compound; space group; method; remark; heat of formation [eV atom⁻¹]
pyrochlore Hg₂Ni₂SF₆; -; r2SCAN+U; -; -1.8
ordered Si₀.₇₅Ge₀.₂₅; C2/m; GGA-PBEsol; -; 0.0
Cu₅In₂Sn; I4/mmm; GGA-PBEsol; -; 0.1
VIn₂AlO₆; R3; LAK; doubtful: it includes the strain energy of another functional's geometry; -2.5
TiPd₂Cd; P4/mmm; optB86b-vdW; -; -0.5
ZrRuGa; P-62m; MS0; -; -0.7
KCoO₂; P6₃/mmc; r²SCAN; -; -1.4
BeCdZn₂S₄; Cm; GGA-PBEsol; -; -0.8
ScTaP; P4/nmm; HSE06; doubtful: it includes the strain energy of another functional's geometry; -1.0
NiPdSn₂; P2₁/m; HSE06; -; -0.4
MoPt₃; P6₃/mmc; PET-OMat-S (machine-learned potential); -; -0.2
Pb2Bi2Po2S3; P-3m1; r2SCAN+rVV10; -; -0.4